Simulation summary

According to DFT-r2SCAN, In9Co2La (No. 191) has a formation energy of -0.1 eV/atom.

According to r²SCAN+U, CaV2O9P2 (No. 62) (at 300 K) has a frequency below which heat is carried in 100 nm grains (50%) of 89 cm-1 and a frequency below which heat is carried in 100 nm grains (90%) of 332 cm-1.